First-principles data

We ran LAK on IrGe (space group Pnma) and found that its cell volume V is 129.1 Å³ and its number of atoms in the cell is 8.
When V4Zn5 (space group I4/mmm) is calculated with GGA-PBE, the cell volume V is 247.5 Å³ and the number of atoms in the cell is 18.